Computed values

Within r2SCAN+rVV10, Sr6TeSe5 in C2/m is found to have a 50 K vibrational entropy of 66 J/(mol K), a 100 K vibrational entropy of 197 J/(mol K), a 200 K vibrational entropy of 379 J/(mol K), a 298 K vibrational entropy of 493 J/(mol K), a 600 K vibrational entropy of 700 J/(mol K) and a 1000 K vibrational entropy of 852 J/(mol K).